orthorhombic Zn5Ga20O2N22 (space group Imm2), temperature: 300 | Boltzmann equation in r2SCAN | mean width of the phonons, as a share of their frequency, in r2SCAN at 300 K 0.3 % | share of the lattice thermal conductivity that is tunnelling between modes at 300 K by the Boltzmann equation in r2SCAN 1.41 %